Computed values

According to r2SCAN, CaRu₂B₂ [I4/mmm, No. 139] has a unit cell volume (10 atoms) of 155.0 Å³.

At the PBEsol level, cubic CdF₂ shows a unit cell volume (Z = 4) of 156.0 Å³.

At the r2SCAN level, Sc15WRu8OsPt7 [R3m] shows a unit cell volume (hexagonal axes) of 1602 Å³ and a number of atoms in the cell of 96.

At the PBEsol level, In₃GaAsSb₃ [Pm, No. 6] shows a unit cell volume of 251.7 Å³ and a number of formula units Z of 1.

At the r²SCAN+rVV10 level, CsTlIBr [R3m, No. 160] shows a unit cell volume (hexagonal axes) of 533.6 Å³, a number of formula units Z of 3 and a volume per atom of 44.47 Å³.

At the PBEsol level, Na2As2SnS6 [P-3] shows a unit cell volume (11 atoms) of 245.3 Å³.

According to PET-OMat-S (machine-learned potential), Ti₂Pd₂Ni₂InAl [P-4m2, No. 115] has a unit cell volume of 119.1 Å³, a number of formula units Z of 1 and a volume per atom of 14.88 Å³.

At the r2SCAN level, Ba₂Mg₂ScBi₄ [C2/m, No. 12] shows a unit cell volume (Z = 2) of 595.5 Å³.

At the r²SCAN+rVV10 level, CsLiWSe4 [I-4] shows a unit cell volume (14 atoms) of 432.0 Å³.

At the PET-OMat-S (machine-learned potential) level, InBNSb [P3m1] shows a unit cell volume (Z = 1) of 71.23 Å³.

According to r²SCAN+rVV10, Ce₃Br₇Cl [P3m1, No. 156] has a unit cell volume of 411.4 Å³ and a number of formula units Z of 1.

At the GFN1-xTB (tight binding) level, Ga2Al4P5As [P3m1] shows a unit cell volume of 261.8 Å³ and a number of atoms in the cell of 12.

At the r²SCAN+D4 level, In3Al2N5 [I-4m2] shows a unit cell volume of 264.3 Å³, a number of formula units Z of 2 and a volume per atom of 13.21 Å³.

According to r²SCAN+U, Ba₂ZnNiO₅ [Imma, No. 74] has a unit cell volume (Z = 4) of 516.2 Å³.

At the r2SCAN level, Lu2NiP2 [P63/mmc] shows a unit cell volume (Z = 2) of 178.1 Å³.

According to MACE-MPA-0 (machine-learned potential), ordered Zr₀.₅Ti₁.₅VC₃ [C2/m, No. 12] has a unit cell volume of 245.5 Å³ and a number of atoms in the cell of 24.

At the PBEsol level, Mg2Zn5STe6 [R3m] shows a unit cell volume (hexagonal axes) of 1175 Å³ and a number of atoms in the cell of 42.

According to PBEsol, Al₂PSb [R3m, No. 160] has a unit cell volume (hexagonal axes) of 295.5 Å³ and a number of formula units Z of 3.

According to LDA, AgNiAl₂ [P-6m2, No. 187] has a unit cell volume of 54.97 Å³ and a number of formula units Z of 1.

According to HSEsol, CsNaTe [P4/nmm, No. 129] has a unit cell volume (Z = 2) of 234.4 Å³.

According to r2SCAN, Mg₄Zr₃ [R-3m, No. 166] has a unit cell volume (hexagonal axes, Z = 3) of 484.1 Å³.

At the r2SCAN level, chalcopyrite CaGeN₂ shows a unit cell volume (Z = 4) of 210.2 Å³.

At the PET-OMAD-S (machine-learned potential) level, Sc₃RhPd₂Ga₃ [P-62m, No. 189] shows a unit cell volume (Z = 1) of 148.9 Å³.

According to r²SCAN+rVV10, Y₃S₅ [P2, No. 3] has a unit cell volume (Z = 8) of 1379 Å³.